DFT results

According to HSE06+D3, Al2O (Fmmm, orthorhombic) has a magnetic moment of 0.00 μB per formula unit.
At the vdW-DF3-opt2 level, CdF4K2 (I4/mmm, tetragonal) shows a magnetic moment per formula unit of 0.00 μB.
At the HSE06 level, CsCuHfSe2S (Cmcm) shows a total spin moment per formula unit of 0.00 μB.
According to B3LYP, CaO4Zn3 (Cm, monoclinic) has a total spin moment of 0.00 μB per formula unit.
According to r2SCAN, BaMg2 (P63/mmc, hexagonal) has a net magnetic moment of 0.00 μB/formula unit.
At the PBEsol+U level, Mg2O3V (Immm, orthorhombic) shows a magnetic moment of 0.00 μB per formula unit.
According to r²SCAN+U, Cr2Na2O6Tc (Cm, monoclinic) (remark: the magnetic order is undecided) has a net moment per formula unit of 3.00 μB.
At the LDA level, ClF3V (Pm-3m, cubic) (remark: doubtful: the run may have ended in a false, metastable or unconverged electronic or spin state; another spin order may be lower) shows a magnetic moment of 1.01 μB per formula unit.
According to r²SCAN+rVV10, TiO(OH)2·H2O (Cm) has a net moment per formula unit of 0.00 μB.
According to HSE06, Cu2Mg5O12V2 (C2/m, monoclinic) has a total magnetic moment of 0.00 μB per formula unit.
At the r²SCAN+rVV10 level, AsSSc (P4/nmm, tetragonal) shows a magnetic moment of 0.00 μB per formula unit.
At the PBEsol level, CeHgPd (P-62m, hexagonal) (remark: doubtful) shows a magnetic moment of 0.43 μB/formula unit.